DFT results

We ran DFT (LDA) on Ca3ZnO in Pm-3m and found that its cell volume V (Z = 1) is 105.4 Å³ and its volume per atom is 21.08 Å³.
When Sn$_{2}$CaSe$_{3}$ in P-3m1, No. 164 is calculated with DFT-r2SCAN, the cell volume V (6 atoms) is 164.1 Å³.
When monoclinic Pb3STeSe in #12 is calculated with DFT-HSE06, the cell volume V (Z = 4) is 721.6 Å³.
We ran MACE-MPA-0 (machine-learned potential) on PbGeO$_{2}$S$_{2}$ in Cmmm, No. 65 and found that its unit cell volume is 210.2 Å³ and its number of atoms in the cell is 12.
When LuBe2Si2 in I4/mmm is calculated with DFT-r2SCAN, the unit cell volume is 141.6 Å³ and the number of atoms in the cell is 10.
We ran DFT-r2SCAN on Ta$_{2}$H in C2/m, No. 12 and found that its cell volume (Z = 2) is 76.08 Å³.
When alpha-P$_{4}$S$_{3}$ is calculated with HSEsol, the cell volume (56 atoms) is 1433 Å³.
When Ni$_{2}$Pt$_{2}$Co in R3m, No. 160 is calculated with MACE-MPA-0 (machine-learned potential), the unit cell volume (hexagonal axes, Z = 3) is 198.9 Å³.